Calculated properties

| formula | symmetry | method | result |
|---|---|---|---|
| Mn2Na2Cl3F3 | R32, No. 155 | r2SCAN+U | energy separation to the next valence band of the same spin 0.00 eV |
| Rb4PtP2 | R-3m | r2SCAN+rVV10 | energy separation to the next valence band of the same spin 0.06 eV |
| RuBiSr2O6 | C2/m, No. 12 | r2SCAN | energy separation to the next valence band of the same spin 0.01 eV |
| sanguite (potassium trichlorocuprate(II)) | - | r2SCAN+rVV10 | energy separation to the next valence band of the same spin 0.00 eV |
| LiCoCO7P | P2_1, No. 4 | r2SCAN+U | energy separation to the next valence band of the same spin 0.06 eV |
| PaBa3F10 | Cmcm, No. 63 | r2SCAN | energy separation to the next valence band of the same spin 0.00 eV |
| Sn2CrRbCl8 | P-1, No. 2 | r2SCAN+U+rVV10 | energy separation to the next valence band of the same spin 0.09 eV |
| ZnCuP2O7 | P2_1/c, No. 14 | r2SCAN | energy separation to the next valence band of the same spin 0.05 eV |
| EuKPS4 | Pnma, No. 62 | r2SCAN+rVV10 | energy separation to the next valence band of the same spin 0.00 eV; splitting between the highest spin-up and highest spin-down valence states 2.43 eV |
| UPaLi2O6 | R-3, No. 148 | r2SCAN | energy separation to the next valence band of the same spin 1.89 eV; splitting between the highest spin-up and highest spin-down valence states 1.86 eV |
| Cu4Gd4Cs2S9 | C2/m, No. 12 | r2SCAN | energy separation to the next valence band of the same spin 0.03 eV |
| NpNaCs2F6 | Fm-3m, No. 225 | r2SCAN | energy separation to the next valence band of the same spin 0.00 eV |
| CaGdO4B | Pnma, No. 62 | r2SCAN | energy separation to the next valence band of the same spin 0.00 eV |
| NiFr2O2 | I4/mmm, No. 139 | r2SCAN+U+rVV10 | energy separation to the next valence band of the same spin 0.00 eV |
| AgClF | C2/c, No. 15 | r2SCAN | energy separation to the next valence band of the same spin 0.11 eV |
| copper iron tin sulfide | I-42m, No. 121 | r2SCAN | energy separation to the next valence band of the same spin 0.44 eV |